Calculated properties

According to r²SCAN+rVV10, amorphous Si64Al20Ti16 oxide (remark: a learned potential made the glass) has an optical relative permittivity ε_opt of 2.55 and a static dielectric constant ε0 of 5.65.
At the rev-vdW-DF2 level, a nanosheet of monoclinic ordered MoSe1.5Te0.5 in P2/m, #10 (2 layers thick) shows a cleavage energy of 0.37 J/m^2.
According to DFT-PBEsol, PbZnSn2Se4 in C2/m has an average Zn-site bond length (6 nearest neighbors) of 2.714 Å.
At the DFT-r2SCAN level, monoclinic Ba1 O7 Te3 in P21/c, #14 shows a calculated minimum direct band gap with spin-orbit coupling of 3.66 eV.